{"formula": "zircon-type gadolinium orthoarsenate", "xc": "DFT-HSE06", "lowest Γ-point phonon frequency excluding acoustic modes (imaginary reported as negative) [cm-1]": 100.7}
{"formula": "(001)-oriented orthorhombic Ti5Si4 surface", "sg": "Pnma", "case": "terminated by half a layer of Ti over 2 Si, Si, Si, 4 Ti, 4 Ti, Si, Si, 2 Si, 2 Ti and 2 Si", "xc": "DFT-r2SCAN", "mean of the two principal surface stresses (tension positive) [N/m]": 1.8}
{"formula": "triclinic iron(II,III) sulfide", "sg": "P-1", "xc": "DFT-r2SCAN", "calculated energy gap [eV]": 0.00}
{"formula": "tetragonal WOI2Br", "sg": "P42/mnm", "xc": "DFT-HSE06", "calculated energy gap [eV]": 1.24}
{"formula": "monoclinic In2AlGa2P4As", "sg": "Cm", "case": "uniaxial strain ε = +2.4% along [100]", "xc": "DFT-HSE06", "maximum distance from In to its first-shell neighbors [angstrom]": 2.636, "avg. transverse strain ε_T [%]": -0.552}
{"formula": "monoclinic KLiTmF5", "sg": "P21/c", "xc": "DFT-r2SCAN", "electron density-of-states effective mass [m₀]": 0.61, "effective density of states in the conduction band at 300 K [cm⁻³]": 1.2e+19, "energy separation between the two lowest conduction bands [eV]": 0.87}
{"formula": "monoclinic Ba6PdSe5", "sg": "C2/m", "xc": "r²SCAN+rVV10", "elastic stiffness constant C11 [GPa]": 67.1, "elastic stiffness constant C12 [GPa]": 21.1, "elastic stiffness constant C13 [GPa]": 28.7, "elastic stiffness constant C22 [GPa]": 67.1, "elastic stiffness constant C23 [GPa]": 28.7, "elastic stiffness constant C33 [GPa]": 59.4}
{"formula": "AgCuS", "sg": "Pnma", "case": "Co on Cu's site", "xc": "r²SCAN with HSE06 band edges", "trap level E_t − E_v (0/1+) [eV]": 0.41, "trap depth E_c − E_t (0/1+) [eV]": 0.82}
{"formula": "orthorhombic V2Rh3Pd3", "sg": "Pmmm", "xc": "r²SCAN+SOC", "m_orb(V) for M ∥ c [Bohr magnetons]": -0.013, "orbital magnetic moment of vanadium with spins along the a axis [Bohr magnetons]": -0.015}
{"formula": "monoclinic Cs2CoBr2F2", "sg": "C2/m", "xc": "r²SCAN+U+rVV10 shifted to the HSE06 gap", "optical absorption edge at 1 μm⁻¹ (direct transitions only) [eV]": 5.26, "calculated absorption onset relative to the band gap [eV]": 0.54, "optical absorption edge at 10 μm⁻¹ (direct transitions only) [eV]": 5.88, "direct contribution to the absorption coefficient at 589 nm [per μm]": 0.00, "ideal solar cell efficiency η (thickness L = 0.5 μm, direct absorption) [%]": 0.0}
{"formula": "tetragonal Tl5CoCl8", "sg": "I-4m2", "xc": "r²SCAN+U+rVV10", "electric field gradient (EFG) V_zz at cobalt nuclei [×10²¹ V/m²]": 16.2, "Co-site field-gradient asymmetry parameter": 0.05, "Co quadrupolar coupling constant C_Q (absolute value) [MHz]": 165, "max. NQR freq. (Co) [MHz]": 35.2}
{"formula": "RbAuF6", "sg": "R-3m", "xc": "DFT (LDA)", "direction-averaged hole mass m_h (harmonic mean) [m₀]": 3.863, "Voigt–Reuss–Hill shear modulus [GPa]": 8.82, "Young's modulus (Voigt–Reuss–Hill average) [GPa]": 24.57, "elastic stiffness constant C11 [GPa]": 73.89, "elastic stiffness constant C12 [GPa]": 31.53}